DFT results

Hf2O [P-3m1] | phonons alone in r²SCAN, at 300 K | r2SCAN electron mean free path at room temperature 8.5 nm